Simulation summary

## TmPdAl [Pnma, no. 62]
r²SCAN results
energy above hull (E_hull): 0.0 meV per atom
density of states at the Fermi level: 0.39 per eV per atom
bare Sommerfeld coefficient: 2.76 mJ/(mol K²)
ρ: 8.78 g/cc

## KAgPaSe4 [P21/m, no. 11]
r2SCAN+rVV10 results
energy above hull (E_hull): 38 meV per atom
cohesive energy (E_coh): 4.23 eV atom⁻¹
density of states at the Fermi level: 0.12 per eV per atom
bare Sommerfeld coefficient: 2.03 mJ/(mol K²)
ρ: 6.30 g/cc
heat of formation with spin-orbit effects included: -1.130 eV atom⁻¹

## CoZn3 [I4/mmm]
r²SCAN results
energy above hull (E_hull): 34 meV per atom
cohesive energy (E_coh): 2.32 eV atom⁻¹
density of states at the Fermi level: 0.13 per eV per atom
bare Sommerfeld coefficient: 1.24 mJ/(mol K²)
ρ: 8.33 g/cc

## Mg4AuGa [P4/mmm, no. 123]
r²SCAN results
energy above hull (E_hull): 81 meV per atom
cohesive energy (E_coh): 2.45 eV atom⁻¹
density of states at the Fermi level: 0.46 per eV per atom
bare Sommerfeld coefficient: 6.54 mJ/(mol K²)
ρ: 4.57 g/cc
heat of formation with spin-orbit effects included: -0.276 eV atom⁻¹

## Y5Al3 [I4/mcm, no. 140]
r²SCAN results
energy above hull (E_hull): 3 meV per atom
cohesive energy (E_coh): 4.29 eV atom⁻¹
density of states at the Fermi level: 0.73 per eV per atom
bare Sommerfeld coefficient: 13.76 mJ/(mol K²)
ρ: 4.14 g/cc

## TlAg2RuF8 [P2/m, no. 10]
r²SCAN results
energy above hull (E_hull): 77 meV per atom
cohesive energy (E_coh): 3.46 eV atom⁻¹
density of states at the Fermi level: 0.21 per eV per atom
bare Sommerfeld coefficient: 6.0 mJ/(mol K²)
ρ: 6.04 g/cc
heat of formation with spin-orbit effects included: -1.684 eV atom⁻¹

## Zr4Co7Si6 [Im-3m, no. 229]
r²SCAN results
energy above hull (E_hull): 22 meV per atom
cohesive energy (E_coh): 5.64 eV atom⁻¹
density of states at the Fermi level: 0.35 per eV per atom
bare Sommerfeld coefficient: 13.9 mJ/(mol K²)
ρ: 6.89 g/cc

## Fe5RhPd4 [P4/mmm, no. 123]
r²SCAN results
energy above hull (E_hull): 46 meV per atom
cohesive energy (E_coh): 4.63 eV atom⁻¹
density of states at the Fermi level: 0.69 per eV per atom
bare Sommerfeld coefficient: 16.3 mJ/(mol K²)
ρ: 9.80 g/cc